DFT results

Na6LiF7 (R-3) by PBE => conventional cell volume (hexagonal axes) 519.5 Å³, number of formula units Z 3, volume per atom 12.37 Å³
Sc6Rh5Cu (Immm) by r²SCAN => conventional cell volume (Z = 2) 399.1 Å³
ordered In0.5Ga0.5AlBSb3 (C2, #5) by LDA => conventional cell volume (24 atoms) 608.1 Å³
Sm2Ni3Ge (R-3m) by PBE => conventional cell volume (hexagonal axes) 303.5 Å³, number of atoms in the cell 18
HgNa2Se3SiTe (Cm, #8) by PBEsol => conventional cell volume 434.5 Å³, number of atoms in the cell 16
Mg4LaCd (P4/mmm) by HISS => conventional cell volume 150.5 Å³, number of formula units Z 1, volume per atom 25.08 Å³
Ba2BiLi2Sb (P-6m2, #187) by PBEsol => conventional cell volume (Z = 1) 188.6 Å³, volume per atom 31.43 Å³
CrO8RbSe2 (P-3, #147) by r²SCAN => conventional cell volume (12 atoms) 183.0 Å³
As6Hf4PbSi (I-42m, #121) by HSE06 => conventional cell volume (24 atoms) 465.2 Å³, volume per atom 19.38 Å³
Cs2NaLuI6 (Fm-3m) by HSE06 => conventional cell volume 1841 Å³, number of atoms in the cell 40, volume per atom 46.03 Å³
Sn3GeO8 (R-3) by r²SCAN => conventional cell volume (hexagonal axes) 375.0 Å³, number of atoms in the cell 36, volume per atom 10.42 Å³
Co4Ga9La11 (Cmmm, #65) by r²SCAN => conventional cell volume (48 atoms) 1154 Å³, volume per atom 24.05 Å³
Ta2Tc3Zr (P4/mmm, #123) by r²SCAN => conventional cell volume 98.70 Å³, number of formula units Z 1
CuLuSn (P63mc, #186) by HSE06 => conventional cell volume (Z = 2) 124.7 Å³
CuAu-ordered CuInS2 (P-4m2, #115) by r²SCAN => conventional cell volume 84.86 Å³, number of formula units Z 1
Ir4MnRu (P2/m, #10) by PBEsol => conventional cell volume (Z = 1) 80.93 Å³, volume per atom 13.49 Å³
rock-salt GeSe by PBEsol => conventional cell volume (8 atoms) 171.5 Å³
AlGaNSb (Pmm2, #25) by PET-OMat-S (machine-learned potential) => conventional cell volume 75.93 Å³, number of atoms in the cell 4
O3Sc2 (R-3c, #167) by rigid-ion Morse (force field) => conventional cell volume (hexagonal axes, Z = 6) 352.3 Å³
CaIr3B (Pm-3m) by SevenNet-l3i5 (machine-learned potential) => conventional cell volume (Z = 1) 75.97 Å³
INU (P4/nmm, #129) by rVV10 => conventional cell volume (6 atoms) 146.9 Å³
MoNb2Zn (P4/mmm, #123) by HSEsol => conventional cell volume 63.85 Å³, number of atoms in the cell 4
KNb4O6 (P4/mmm) by r²SCAN => conventional cell volume 141.9 Å³, number of formula units Z 1
SrMgNiPdSi2 (Cm) by PET-OMat-S (machine-learned potential) => conventional cell volume 225.0 Å³, number of formula units Z 2